DFT results

crystal	symmetry	case	method	site-averaged isomer shift δ<sub>IS</sub> (rel. to Ir metal) [mm/s]
orthorhombic Hf<sub>6</sub>NiIr<sub>5</sub>	Immm	193Ir Mössbauer spectroscopy	r2SCAN	1.35